- cubic ordered InSb0.75P0.25 in P-43m: DFT (r2SCAN) cell volume V (8 atoms) 261.1 Å³
- tetragonal Ga3P2As in I-4m2: DFT (r2SCAN) cell volume V (12 atoms) 252.4 Å³
- orthorhombic PtGeO4 in Fdd2: DFT (r2SCAN) cell volume V 484.8 Å³, number of formula units Z 8, volume per atom 10.10 Å³
- Ti4Pd3Zn2 in P-3m1: DFT (r2SCAN) cell volume V 139.1 Å³, number of atoms in the cell 9
- hexagonal ZrAgZn in P-62m: hybrid DFT (HSE06) cell volume V (Z = 3) 166.5 Å³, volume per atom 18.50 Å³
- tetragonal Cs4Mg3H10 in I4/mmm: r²SCAN+rVV10 cell volume V 564.4 Å³, number of atoms in the cell 34
- tetragonal ZrAlSe in P4/nmm: optB88-vdW cell volume V 120.2 Å³, number of formula units Z 2
- rutile NbO2 in P4_2/mnm: DFT (PBE) cell volume V 71.74 Å³, number of formula units Z 2, volume per atom 11.96 Å³
- hexagonal B2Se3Cl3 in P6/m: r²SCAN+rVV10 cell volume V 462.2 Å³, number of atoms in the cell 16
- monoclinic La2CoTiO6 in C2/m: r²SCAN+U cell volume V 246.2 Å³, number of atoms in the cell 20
- tetragonal Na2AgAsSe4 in I-4: DFT (r2SCAN) cell volume V (16 atoms) 424.6 Å³
- monoclinic AgCu2Sn in Pm: DFT (PBE) cell volume V 130.8 Å³, number of formula units Z 2
- Sr2Zn3HgAl4 in Amm2: DFT (r2SCAN) cell volume V 422.6 Å³, number of formula units Z 2, volume per atom 21.13 Å³
- rock-salt AlAs in Fm-3m: DFT (LDA) cell volume V (8 atoms) 142.0 Å³, volume per atom 17.75 Å³
- LaZnSbO in P4/nmm: DFT (r2SCAN) cell volume V 171.6 Å³, number of atoms in the cell 8, volume per atom 21.46 Å³
- orthorhombic RuCo5Al6 in Cmmm: DFT (r2SCAN) cell volume V (24 atoms) 279.1 Å³, volume per atom 11.63 Å³
- cubic Sr2Ir in Fm-3m: PET-OMat-S (machine-learned potential) cell volume V 384.1 Å³, number of formula units Z 4
- orthorhombic Ru2Ni3Al3Si2 in Amm2: r²SCAN+rVV10+SOC cell volume V (Z = 2) 238.1 Å³
- rhombohedral InSbSe3 in R3m: PBEsol+D3(BJ) cell volume V (hexagonal axes, 15 atoms) 361.1 Å³
- orthorhombic HfCo6Zn6 in Immm: DFT (r2SCAN) cell volume V (26 atoms) 338.8 Å³
- orthorhombic SnCd3Se4 in Cmmm: DFT (r2SCAN) cell volume V 384.1 Å³, number of atoms in the cell 16, volume per atom 24.00 Å³
- triclinic AlInGa2S4Se2 in P1: r²SCAN+D3(BJ) cell volume V 234.7 Å³, number of formula units Z 1, volume per atom 23.47 Å³
- orthorhombic Cu2SO4 in Fddd: DFT (r2SCAN) cell volume V (Z = 8) 703.9 Å³
- hcp Au: hybrid DFT (HSE06) cell volume V 35.34 Å³, number of atoms in the cell 2